DFT results

Task: estimate the DFT-r2SCAN result for Ru$_{3}$Ir intermetallic (#187).
Answer: volume of the unit cell 54.67 Å³, number of formula units Z 1 and volume per atom 13.67 Å³

Task: estimate the DFT-r2SCAN result for Ba2ThGeO6 (Fm-3m).
Answer: cell volume 595.6 Å³, number of atoms in the cell 40 and volume per atom 14.89 Å³

Task: estimate the DFT-HSE06 result for HfTiN (hafnium titanium nitride) (#65).
Answer: volume of the unit cell 164.6 Å³, number of atoms in the cell 12 and volume per atom 13.71 Å³

Task: estimate the PET-OMat-S (machine-learned potential) result for Mo (Im-3m).
Answer: cell volume (2 atoms) 31.58 Å³ and volume per atom 15.79 Å³

Task: estimate the SevenNet-l3i5 (machine-learned potential) result for LaZn$_{2}$ intermetallic (#74).
Answer: volume of the unit cell 273.0 Å³ and number of formula units Z 4

Q: What does MACE-MPA-0 (machine-learned potential) give for Ge$_{2}$Si (#139) (remark: doubtful)?
A: The conventional cell volume is 117.3 Å³ and the number of formula units Z is 2.

Q: What does DFT-r2SCAN give for EuS$_{2}$ (europium sulfide) (#14)?
A: The volume of the conventional unit cell (12 atoms) is 264.0 Å³.

Task: estimate the AM05 result for CaYSe$_{2}$ (calcium yttrium selenide) (#123).
Answer: cell volume 96.06 Å³ and number of atoms in the cell 4